{"formula": "monoclinic Sr₂ZnSbAs", "sg": "P2₁/m, No. 11", "xc": "r²SCAN+rVV10", "distance to the next valence band [eV]": 0.50}
{"formula": "monoclinic rubidium barium uranium sulfide Rb₂Ba₂US₆", "sg": "C2/m, No. 12", "xc": "r²SCAN+rVV10", "distance to the next valence band [eV]": 0.17}
{"formula": "monoclinic Bi₂S₃ (bismuth sulfide)", "sg": "C2/m, No. 12", "xc": "r²SCAN+rVV10", "distance to the next valence band [eV]": 0.29}
{"formula": "rhombohedral thallium silver lead chloride TlAgPb₂Cl₆", "sg": "R3, No. 146", "xc": "r²SCAN+rVV10", "distance to the next valence band [eV]": 0.02}
{"formula": "monoclinic RbK₂OF", "sg": "P2₁/m, No. 11", "xc": "DFT-r2SCAN", "distance to the next valence band [eV]": 0.01}
{"formula": "Ag6Br5Cl", "sg": "P3m1", "xc": "r²SCAN+rVV10", "distance to the next valence band [eV]": 0.00}
{"formula": "K3Ti(O2)2F3", "sg": "Cmcm", "xc": "DFT-r2SCAN", "distance to the next valence band [eV]": 0.00}
{"formula": "orthorhombic Cs-Zn-Bi compound Cs₄ZnBi₂", "sg": "C222₁, No. 20", "xc": "r²SCAN+rVV10", "distance to the next valence band [eV]": 0.24}
{"formula": "monoclinic VOF₃ (vanadium oxytrifluoride)", "sg": "P2₁/c, No. 14", "xc": "r²SCAN+rVV10", "distance to the next valence band [eV]": 0.00}
{"formula": "Ba5V3O12F", "sg": "P63/m", "xc": "DFT-r2SCAN", "distance to the next valence band [eV]": 0.00}
{"formula": "orthorhombic barium zirconium hydride Ba₂ZrH₈", "sg": "Pnma, No. 62", "xc": "DFT-r2SCAN", "distance to the next valence band [eV]": 0.00}
{"formula": "tetragonal Ba₃Er₂O₅Cl₂", "sg": "I4/mmm, No. 139", "xc": "DFT-r2SCAN", "distance to the next valence band [eV]": 0.00}
{"formula": "cubic ZrGeF₆", "sg": "Fm-3m, No. 225", "xc": "DFT-r2SCAN", "distance to the next valence band [eV]": 2.69}
{"formula": "monoclinic CuAuSe₂S₂", "sg": "P2₁/m, No. 11", "xc": "DFT-r2SCAN", "distance to the next valence band [eV]": 0.10}
{"formula": "Sc4Ti3O12", "sg": "P1", "xc": "DFT-r2SCAN", "distance to the next valence band [eV]": 0.03}
{"formula": "triclinic C₂₀H₁₃BrO₅", "sg": "P-1, No. 2", "xc": "r²SCAN+rVV10", "distance to the next valence band [eV]": 0.00}
{"formula": "trigonal Ca₁₀(PO₄)₆S", "sg": "P-3, No. 147", "xc": "DFT-r2SCAN", "distance to the next valence band [eV]": 0.00}
{"formula": "triclinic C₈H₆ClN₃O₂S₄", "sg": "P-1, No. 2", "xc": "r²SCAN+rVV10", "distance to the next valence band [eV]": 0.00}
{"formula": "trigonal potassium yttrium cadmium chloride KYCdCl₆", "sg": "P-31c, No. 163", "xc": "r²SCAN+rVV10", "distance to the next valence band [eV]": 0.00}
{"formula": "monoclinic K₂CeBr₄F₂", "sg": "C2/m, No. 12", "xc": "r²SCAN+rVV10", "distance to the next valence band [eV]": 0.31}
{"formula": "rhombohedral Rb₂YIO₆", "sg": "R-3m, No. 166", "xc": "DFT-r2SCAN", "distance to the next valence band [eV]": 0.38}
{"formula": "orthorhombic BaB₂Se₆", "sg": "Cmce, No. 64", "xc": "DFT-r2SCAN", "distance to the next valence band [eV]": 0.32}
{"formula": "tetragonal NdTeCl", "sg": "P4/nmm, No. 129", "xc": "r²SCAN+rVV10", "distance to the next valence band [eV]": 0.00}
{"formula": "cubic lithium yttrium palladium germanide LiYPdGe", "sg": "F-43m, No. 216", "xc": "DFT-r2SCAN", "distance to the next valence band [eV]": 0.28}